compound	case	functional	remark	result
Ge$_{33.33}$O$_{66.67}$ glass	tantalum replacing germanium	HSE06 hybrid DFT	this method failed its lab check; a learned potential made the glass; the carrier often lies away from the defect	SD of the (+1/0) level above E$_{V}$ over sites 0.39 eV; SD of the (0/-1) level above E$_{V}$ over sites 0.49 eV; SD of the (+1/-1) level above E$_{V}$ over sites 0.31 eV
Ti$_{33.33}$O$_{66.67}$ glass	bromine replacing oxygen	HSE06 hybrid DFT	this method failed its lab check; a learned potential made the glass; the carrier often lies away from the defect	SD of the (0/-1) level above E$_{V}$ over sites 0.12 eV; SD of the (+1/-1) level above E$_{V}$ over sites 0.12 eV